Simulation summary

glassy BC (atomic ratio B:C = 32:68, 2.207 g/cm3); r2SCAN+rVV10 (remark: a learned potential made the glass); Young's modulus (Y): 268 GPa; mean coordination: 3.50; mean nearest-neighbour bond distance: 1.549 Å; E_form: 0.466 eV atom⁻¹; hydrostatic pressure: -2.1 GPa
glassy SiN:H (46 at.% Si, 37 at.% N and 17 at.% H, 2.351 g/cm3); r2SCAN+rVV10 (remark: a learned potential made the glass); Young's modulus (Y): 135.325 GPa; mean nearest-neighbour bond distance: 1.876 Å; E_form: -0.604 eV atom⁻¹; hydrostatic pressure: -2.332 GPa